r2SCAN predicts that Ag₅Au₆Ge (No. 71) has a shear modulus of 19.2 GPa, a Young's modulus of 54.7 GPa, a Poisson's ratio σ of 0.43, a D_calc of 14.2 g/cm³, a bulk modulus −V(∂P/∂V) of 122 GPa and a universal anisotropy of 2.1.
r2SCAN gives NiRu₄Ir (No. 38) a real dielectric function ε1(633 nm) of -7.4 and a dielectric loss factor ε″ at 633 nm wavelength of 50.